## AgAu3Bi2 (R-3m)
r²SCAN results
volume of the unit cell (hexagonal axes, 18 atoms): 388.3 Å³

## Sr2Ir3Zn14 (R-3m, rhombohedral)
r²SCAN results
unit cell volume (hexagonal axes, 57 atoms): 939.4 Å³
volume per atom: 16.48 Å³

## half-Heusler TiPtSn
r²SCAN results
unit cell volume (Z = 4): 237.1 Å³

## thortveitite-type indium pyrosilicate
GGA-PBEsol results
volume of the unit cell: 265.2 Å³
number of atoms in the cell: 22

## Nb2MoIr (P4/mmm, tetragonal)
r²SCAN results
unit-cell volume: 65.72 Å³
number of atoms in the cell: 4
volume per atom: 16.43 Å³

## magnesium silicon nitride (R3m, rhombohedral)
PBE+D4 results
volume of the unit cell (hexagonal axes): 131.6 Å³
number of atoms in the cell: 12

## aluminium monotelluride (Fm-3m, cubic)
AM05 results
unit cell volume (Z = 4): 193.5 Å³
volume per atom: 24.19 Å³

## Cs2TlInCl6 (Fm-3m, cubic)
r2SCAN+rVV10 results
volume of the unit cell: 1324 Å³
number of formula units Z: 4

## 1T-vanadium(IV) selenide
rVV10 results
cell volume V: 62.42 Å³
number of formula units Z: 1

## CsBiS2 (R-3m, rhombohedral)
vdW-DF2 results
unit cell volume (hexagonal axes, 12 atoms): 404.3 Å³

## Cu2TlInTe4 (C2)
SevenNet-l3i5 (machine-learned potential) results
unit-cell volume: 508.5 Å³
number of atoms in the cell: 16

## Cd2Ge2P3Sb (C2, monoclinic)
PET-OMat-S (machine-learned potential) results
conventional cell volume: 404.2 Å³
number of formula units Z: 2
volume per atom: 25.26 Å³

## Mg4Sb2O9 (P-1, triclinic)
r²SCAN results
volume of the conventional unit cell (30 atoms): 324.9 Å³

## WRuRhPt (Pmmm, orthorhombic)
r²SCAN results
unit cell volume: 57.87 Å³
number of atoms in the cell: 4

## Ag2Sb2Te3Se (I4/mmm, tetragonal)
SevenNet-l3i5 (machine-learned potential) results
unit cell volume: 441.7 Å³
number of formula units Z: 2

## IrPtNiGa (P4/nmm, tetragonal)
HSE results
remark: doubtful
unit-cell volume: 109.5 Å³
number of formula units Z: 2